Computed values

With r2SCAN+rVV10, we obtain for Zn3Zr2O7 (space group Cmc2_1) a heat of formation of -2.63 eV per atom.
With r2SCAN+SOC, we obtain for RbPaH2Cl8 (space group P-1) a VB spin splitting of 0.00 meV, a valence-band spin-splitting coefficient α of 0.00 eV Å, a conduction-band spin splitting Δc of 0.00 meV and a conduction-band spin-splitting coefficient α of 0.00 eV Å.
Calculations on a-Ge40Sb26Se20Te14 with r2SCAN with HSE06's shift (remark: a learned potential made the glass) yield a real part of the refractive index at 1550 nm of 4.774.
With r2SCAN+rVV10 with HSE06 band edges, we obtain for a Cu(111) [Fm-3m] contact on SrN6(113) [Fddd] (remark: this method failed a lab check: a barrier's change between two metals on one substrate) a Schottky barrier height for electrons of 2.02 eV and a Schottky barrier height for holes of 2.89 eV.
Calculations on Sc5Fe4Cu (space group P4/mmm) with DFT (PBEsol) yield a volumetric mass density of 5.643 g/cm3, a mean nearest-neighbour distance of 2.664 Å, a unit-cell parameter a of 3.103 Å, a c-axis lattice parameter of 15.63 Å and a Fe-site bond length averaged over the 8 nearest neighbours of 2.670 Å.
Calculations on Ca2Mo3O8 (space group P6_3mc) with r2SCAN+U shifted to the HSE06 gap yield a long-wavelength index of refraction of 2.15, a clamped-ion dielectric permittivity ε(∞) of 4.60, an index of refraction n for 589 nm light of 2.27, a zero-frequency electronic birefringence Δn(0) of 0.276, a birefringence value (Δn) at λ = 589 nm of 0.424 and an energy at which direct absorption first reaches 1 per micrometre of 1.86 eV.
Calculations on cadmium orthosilicate (space group Pnma) (gap: HSE06, wavelength: 420, thickness: 500) with DFT (r2SCAN) yield a calculated Kane parameter Ep for the transition across the lowest direct bandgap of 0.00 eV.
Calculations on Rb3K2TlF6 (space group C2/m) with DFT (r2SCAN) yield an electron effective mass mn* (density of states) of 3.6 m_0, a conduction-band effective DOS at room temperature of 1.7e+20 cm⁻³, a gap to the next-higher conduction band of 0.46 eV, a mh of 4.4 m_0, a hole density-of-states effective mass of 6.4 m_0 and a VB effective density of states at room temperature of 4e+20 cm⁻³.
With r2SCAN, harmonic, we obtain for Sr29La2O32 (space group Cmmm) a softest optical mode frequency at the Γ point (r2SCAN, negative for an unstable mode) of 82 cm-1, a highest Γ-point phonon frequency without LO-TO splitting (r2SCAN) of 487 cm-1, a lowest phonon frequency at cell-doubling wave vectors from r2SCAN (negative values denote imaginary modes) of 48 cm-1, a r2SCAN most negative phonon frequency (0 if no imaginary modes) of 0 cm-1, a maximum phonon wavenumber at the r2SCAN level of 488 cm-1 and a mean phonon wavenumber at the r²SCAN level of 224 cm-1.
With r2SCAN+U, we obtain for BaVSi2O7 (space group Cmcm) (temp. 300 K) a median heat-carrier speed in the most thermally conductive direction of 2.8 km s⁻¹ and a median lifetime of heat-carrying phonons along the direction of highest thermal conductivity of 11 ps.
With r2SCAN+rVV10, we obtain for La4AlTe3 (space group P2/c) a Vzz(Al) of 0.38 ×10²¹ V/m², an Al quadrupolar asymmetry parameter ηQ of 0.83, a magnitude of the Al quadrupole coupling constant of 1.34 MHz and a position of the highest-frequency peak in the aluminum NQR spectrum of 0.365 MHz.
Calculations on Ti7Zn3 (space group C2/m) with DFT (r2SCAN) yield a heat of formation of -0.12 eV per atom.
With r2SCAN+rVV10, we obtain for C10H22Cl2CuN2O8S2 (space group P-1) a net magnetization of 0.027 T.
With hybrid DFT (HSE06), we obtain for ScIn2AlN4 (space group Pmm2) a lowest optical-branch frequency at the BZ center (negative for an imaginary mode) of -169.0 cm-1.
With DFT (r2SCAN), we obtain for Hf3Zr2Mn (space group Cmmm) a number of 5d electrons per hafnium atom in filled states of 3.0, a centroid of the occupied Hf 5d PDOS (EF = 0) of -1.76 eV, a number of 4d electrons per zirconium atom in filled states of 3.1, a centroid of the occupied Zr 4d PDOS (EF = 0) of -1.49 eV, a number of 3d electrons per manganese atom in filled states of 6.0 and a centroid of the occupied Mn 3d PDOS (EF = 0) of -1.29 eV.
With r2SCAN+rVV10, we obtain for BaSc4ReOsSb (space group Cmcm) a volumetric mass density of 7.09 g/cm3, an energy relative to the most stable decomposition products of 78 meV/atom, a cohesive energy Ec of 5.32 eV per atom and a density of states at the Fermi level of 0.63 per eV per atom.